- L12 Cu$_{3}$Pd in Pm$\bar{3}$m: PET-MAD-S 1.6 (machine-learned potential) unit cell volume 49.45 Å³, number of formula units Z 1, volume per atom 12.36 Å³
- Al$_{3}$Mn$_{4}$ in I4/mmm: PBEsol unit cell volume 163.9 Å³, number of atoms in the cell 14, volume per atom 11.71 Å³
- BGaNP in P3m1: rev-vdW-DF2 unit cell volume (4 atoms) 53.28 Å³, volume per atom 13.32 Å³
- GeSSn$_{2}$Te$_{2}$ in P3m1: PET-MAD-S 1.6 (machine-learned potential) unit cell volume (6 atoms) 174.0 Å³